Calculated properties

crystal; symmetry; case; theory; result
AgCu2I4; #111; -1% isotropic strain within the (110) plane; DFT-r2SCAN; strain along the (110) plane normal 0.704 %
C14H20N2O2S; P-1; -; r2SCAN+rVV10; volume per atom 9.1 Å³ per atom